First-principles data

Crystal, Space group, Functional, Result
Pt₅Cu₄, P3̄m1, DFT-r2SCAN, cell volume 124.3 Å³; number of formula units Z 1
niobium(V) oxytriiodide, P4̄2₁m, r2SCAN+rVV10, unit-cell volume 624.8 Å³; number of formula units Z 4
TiPtIn, P6₃/mmc, r2SCAN+rVV10, unit cell volume 102.8 Å³; number of atoms in the cell 6
caesium nickel chloride, P6₃/mmc, r2SCAN+rVV10, unit cell volume 257.1 Å³; number of atoms in the cell 10; volume per atom 25.71 Å³